Simulation summary

Formula; Space group; System; Functional; Third- to second-order force ratio F_3/F_2 in percent at classical thermal displacements; Percent 4-phonon contribution to τ⁻¹ of heat-carrying phonons; Tunnelling contribution as a percentage of thermal conductivity
Mg₂MnSnO₆; R3; at T = 600 K; r²SCAN+U; 20; 5; 8
Ba4PdTi2O10; Cmce; at 300 K; DFT (r2SCAN); 16; 14; 23